Calculated properties

trigonal YSb4Te7 in P-3m1 / r²SCAN+rVV10 / position of the reflectivity dip 480 nm / reflectivity at the dip wavelength 57 %